DFT results

Task: estimate the r2SCAN meta-GGA result for orthorhombic CeRu₂CP in No. 63.
Answer: elastic constant C44 61.3 GPa, elastic constant C55 92.5 GPa and elastic constant C66 78.8 GPa

Q: What does r2SCAN meta-GGA give for tetragonal PdAu₃ in No. 139?
A: The elastic constant C11 is 188 GPa, the elastic constant C12 is 133 GPa, the elastic constant C13 is 157 GPa, the elastic constant C33 is 185 GPa, the elastic constant C44 is 54.1 GPa and the elastic constant C66 is 22.1 GPa.

Q: What does r2SCAN meta-GGA give for Zn2Ga3Sn in Cmcm (remark: elastically unstable)?
A: The elastic constant C11 is 75.7 GPa, the elastic constant C12 is 51.3 GPa, the elastic constant C13 is 56.2 GPa, the elastic constant C22 is 74.6 GPa, the elastic constant C23 is 58.5 GPa and the elastic constant C33 is 65.0 GPa.

Q: What does r2SCAN+U give for triclinic Ni₂FeV₃(PO₄)₆ in No. 1?
A: The elastic constant C45 is -9.5 GPa, the elastic constant C46 is 3.4 GPa and the elastic constant C56 is 6.5 GPa.

Q: What does r2SCAN meta-GGA give for cubic Ti₃Zn₃C in No. 227?
A: The elastic constant C11 is 271 GPa, the elastic constant C12 is 76.1 GPa and the elastic constant C44 is 98.7 GPa.

Q: What does r2SCAN+rVV10 give for monoclinic BiSn₄Te₂Se in No. 10?
A: The elastic constant C46 is 15.3 GPa.

Task: estimate the r2SCAN+U result for Na2Co5Mo4O16Cl4 in P-1.
Answer: elastic constant C11 135 GPa, elastic constant C12 60.9 GPa, elastic constant C13 34.5 GPa, elastic constant C22 134 GPa, elastic constant C23 34.7 GPa and elastic constant C33 92.7 GPa

Q: What does r2SCAN+U+rVV10 give for monoclinic Cs₅FeO₄ in No. 14?
A: The elastic constant C11 is 30.9 GPa, the elastic constant C12 is 21.6 GPa, the elastic constant C13 is 18.6 GPa, the elastic constant C22 is 45.2 GPa, the elastic constant C23 is 19.8 GPa and the elastic constant C33 is 55.4 GPa.

Q: What does r2SCAN meta-GGA give for hexagonal Pt₃In₂ in No. 194?
A: The elastic constant C11 is 286 GPa, the elastic constant C12 is 126 GPa, the elastic constant C13 is 75.7 GPa, the elastic constant C33 is 209 GPa and the elastic constant C44 is 43.8 GPa.

Q: What does r2SCAN meta-GGA give for Zr7N8 in P-1?
A: The elastic constant C11 is 429 GPa, the elastic constant C12 is 131 GPa, the elastic constant C13 is 135 GPa, the elastic constant C22 is 449 GPa, the elastic constant C23 is 128 GPa and the elastic constant C33 is 441 GPa.

Q: What does r2SCAN meta-GGA give for NiGaGe in R-3m?
A: The elastic constant C11 is 188 GPa, the elastic constant C12 is 90.5 GPa, the elastic constant C13 is 82.5 GPa, the elastic constant C33 is 189 GPa, the elastic constant C44 is 30.5 GPa and the elastic constant C14 is -4.2 GPa.

Q: What does r2SCAN meta-GGA give for monoclinic HfZrFeGe₂ in No. 12?
A: The elastic constant C44 is 89.9 GPa, the elastic constant C55 is 77.0 GPa, the elastic constant C66 is 99.5 GPa, the elastic constant C15 is -8.3 GPa, the elastic constant C25 is 10.1 GPa and the elastic constant C35 is 8.2 GPa.